r2SCAN+rVV10 run on BiScTe3 (No. 160), at 600 kelvin finished: lattice thermal conductivity within one 100 nm grain (a) = 1.2 W/(m K), lattice thermal conductivity within one 100 nm grain (b) = 1.2 W/(m K), lattice thermal conductivity within one 100 nm grain (c) = 0.27 W/(m K)
r²SCAN run on O6SbScTi (No. 163), at 300 kelvin finished: lattice thermal conductivity within one 100 nm grain (a) = 5.0 W/(m K), lattice thermal conductivity within one 100 nm grain (b) = 5.0 W/(m K), lattice thermal conductivity within one 100 nm grain (c) = 4.3 W/(m K)
r²SCAN run on GaLaOSe2 (No. 29), at 600 kelvin finished: lattice thermal conductivity within one 100 nm grain (a) = 1.9 W/(m K), lattice thermal conductivity within one 100 nm grain (b) = 0.78 W/(m K), lattice thermal conductivity within one 100 nm grain (c) = 2.2 W/(m K)
r²SCAN run on xenotime-type LuO4P, at 600 kelvin finished: lattice thermal conductivity within one 100 nm grain (a) = 4.8 W/(m K), lattice thermal conductivity within one 100 nm grain (b) = 4.8 W/(m K), lattice thermal conductivity within one 100 nm grain (c) = 6.0 W/(m K)
r²SCAN run on Au2O4Pd (No. 130), at 600 kelvin (remark: metallic, and in good metals electrons carry most of the heat; the lattice part leaves out scattering by electrons, so may be too high) finished: lattice thermal conductivity within one 100 nm grain (a) = 4.1 W/(m K), lattice thermal conductivity within one 100 nm grain (b) = 4.1 W/(m K), lattice thermal conductivity within one 100 nm grain (c) = 8.5 W/(m K)
r2SCAN+U run on BiNiO6Ta (No. 102), at 300 kelvin finished: lattice thermal conductivity within one 100 nm grain (a) = 5.7 W/(m K), lattice thermal conductivity within one 100 nm grain (b) = 5.7 W/(m K), lattice thermal conductivity within one 100 nm grain (c) = 4.3 W/(m K)
r2SCAN+U run on B2CoO6Si (No. 148), at 600 kelvin finished: lattice thermal conductivity within one 100 nm grain (a) = 8.8 W/(m K), lattice thermal conductivity within one 100 nm grain (b) = 8.8 W/(m K), lattice thermal conductivity within one 100 nm grain (c) = 5.3 W/(m K)
r²SCAN run on CsDyMo2O8 (No. 13), at 600 kelvin finished: lattice thermal conductivity within one 100 nm grain (a) = 0.49 W/(m K), lattice thermal conductivity within one 100 nm grain (b) = 0.82 W/(m K), lattice thermal conductivity within one 100 nm grain (c) = 1.1 W/(m K)
r2SCAN+U run on AgCo2F6 (No. 2), at 300 kelvin finished: lattice thermal conductivity within one 100 nm grain (a) = 2.1 W/(m K), lattice thermal conductivity within one 100 nm grain (b) = 3.0 W/(m K), lattice thermal conductivity within one 100 nm grain (c) = 3.3 W/(m K)
r2SCAN+rVV10 run on As3BrHg2 (No. 15), at 600 kelvin finished: lattice thermal conductivity within one 100 nm grain (a) = 0.54 W/(m K), lattice thermal conductivity within one 100 nm grain (b) = 0.44 W/(m K), lattice thermal conductivity within one 100 nm grain (c) = 0.40 W/(m K)
r2SCAN+rVV10 run on Hg2MgS3 (No. 36), at 300 kelvin finished: lattice thermal conductivity within one 100 nm grain (a) = 0.41 W/(m K), lattice thermal conductivity within one 100 nm grain (b) = 0.45 W/(m K), lattice thermal conductivity within one 100 nm grain (c) = 0.66 W/(m K)
r²SCAN run on CuO3Y (No. 62), at 600 kelvin finished: lattice thermal conductivity within one 100 nm grain (a) = 2.4 W/(m K), lattice thermal conductivity within one 100 nm grain (b) = 5.6 W/(m K), lattice thermal conductivity within one 100 nm grain (c) = 3.4 W/(m K)
r2SCAN+rVV10 run on La3MnS6 (No. 36), at 300 kelvin finished: lattice thermal conductivity within one 100 nm grain (a) = 1.2 W/(m K), lattice thermal conductivity within one 100 nm grain (b) = 1.1 W/(m K), lattice thermal conductivity within one 100 nm grain (c) = 1.4 W/(m K)
r²SCAN run on BaHfGe2O7 (C2), at 600 K finished: lattice thermal conductivity within one 100 nm grain (a) = 2.1 W/(m K), lattice thermal conductivity within one 100 nm grain (b) = 1.3 W/(m K), lattice thermal conductivity within one 100 nm grain (c) = 2.1 W/(m K)
r2SCAN+U run on modified pyrochlore F6Fe2Rb, at 300 kelvin finished: lattice thermal conductivity within one 100 nm grain (a) = 0.98 W/(m K), lattice thermal conductivity within one 100 nm grain (b) = 1.5 W/(m K), lattice thermal conductivity within one 100 nm grain (c) = 1.1 W/(m K)
r²SCAN run on Ge2MgO8Sr3 (No. 15), at 300 kelvin finished: lattice thermal conductivity within one 100 nm grain (a) = 1.4 W/(m K), lattice thermal conductivity within one 100 nm grain (b) = 1.3 W/(m K), lattice thermal conductivity within one 100 nm grain (c) = 1.5 W/(m K)
r²SCAN run on SnGeMoO6 (P42nm), at 600 K finished: lattice thermal conductivity within one 100 nm grain (a) = 4.4 W/(m K), lattice thermal conductivity within one 100 nm grain (b) = 4.4 W/(m K), lattice thermal conductivity within one 100 nm grain (c) = 4.9 W/(m K)
r2SCAN+U run on CsTiF4 (P4/nmm), at 300 K finished: lattice thermal conductivity within one 100 nm grain (a) = 1.6 W/(m K), lattice thermal conductivity within one 100 nm grain (b) = 1.6 W/(m K), lattice thermal conductivity within one 100 nm grain (c) = 0.59 W/(m K)
r2SCAN+rVV10 run on NbS2F2 (P-1), at 600 K finished: lattice thermal conductivity within one 100 nm grain (a) = 4.7 W/(m K), lattice thermal conductivity within one 100 nm grain (b) = 7.0 W/(m K), lattice thermal conductivity within one 100 nm grain (c) = 1.8 W/(m K)
r²SCAN run on AlBiIrO6 (No. 163), at 600 kelvin finished: lattice thermal conductivity within one 100 nm grain (a) = 2.2 W/(m K), lattice thermal conductivity within one 100 nm grain (b) = 2.2 W/(m K), lattice thermal conductivity within one 100 nm grain (c) = 1.9 W/(m K)
r2SCAN+rVV10 run on BaCuTe3Y (No. 63), at 600 kelvin finished: lattice thermal conductivity within one 100 nm grain (a) = 1.1 W/(m K), lattice thermal conductivity within one 100 nm grain (b) = 0.44 W/(m K), lattice thermal conductivity within one 100 nm grain (c) = 0.67 W/(m K)
r²SCAN run on Ga4MnS8Zn (No. 5), at 600 kelvin finished: lattice thermal conductivity within one 100 nm grain (a) = 2.6 W/(m K), lattice thermal conductivity within one 100 nm grain (b) = 3.7 W/(m K), lattice thermal conductivity within one 100 nm grain (c) = 2.4 W/(m K)
r²SCAN run on Dy2O2S (No. 164), at 600 kelvin finished: lattice thermal conductivity within one 100 nm grain (a) = 5.9 W/(m K), lattice thermal conductivity within one 100 nm grain (b) = 5.9 W/(m K), lattice thermal conductivity within one 100 nm grain (c) = 3.1 W/(m K)
r2SCAN+rVV10 run on Ag2MnSnTe4 (I-42m), at 300 K finished: lattice thermal conductivity within one 100 nm grain (a) = 0.78 W/(m K), lattice thermal conductivity within one 100 nm grain (b) = 0.78 W/(m K), lattice thermal conductivity within one 100 nm grain (c) = 0.61 W/(m K)